CaGaIr2P in P4/nmm
functional: r2SCAN meta-GGA
P 3p electron count per atom (filled states): 3.6
normalized first moment of the occupied P 3p projected density of states about E_F: -5.87 eV

Np(BF4)3 in P63/m
functional: r2SCAN+U
Np 6d electron count per atom (filled states): 0.9
VBM-referenced center of mass of the occupied Np 6d partial DOS: -7.17 eV
Np 5f electron count per atom (filled states): 4.1
VBM-referenced center of mass of the occupied Np 5f partial DOS: -0.12 eV
B 2p electron count per atom (filled states): 0.8
VBM-referenced center of mass of the occupied B 2p partial DOS: -8.04 eV

AsHfNiZr in P2_1/m
functional: r2SCAN meta-GGA
As 4s electron count per atom (filled states): 1.5
normalized first moment of the occupied As 4s projected density of states about E_F: -12.20 eV
As 4p electron count per atom (filled states): 3.8
normalized first moment of the occupied As 4p projected density of states about E_F: -4.29 eV

Zr9Nb4O3 in P63/mmc
functional: r2SCAN meta-GGA
Zr 4d electron count per atom (filled states): 2.9
normalized first moment of the occupied Zr 4d projected density of states about E_F: -1.70 eV
Nb 4d electron count per atom (filled states): 4.3
normalized first moment of the occupied Nb 4d projected density of states about E_F: -1.65 eV
O 2p electron count per atom (filled states): 4.9
normalized first moment of the occupied O 2p projected density of states about E_F: -6.76 eV